Calculated properties

Q: What does r²SCAN+rVV10, harmonic, at constant volume give for Al$_{2}$SiTe in I$\bar{4}$2d, tetragonal?
A: The constant-volume heat capacity at 298 K (r2SCAN, harmonic approximation) is 87.6 J/(mol K).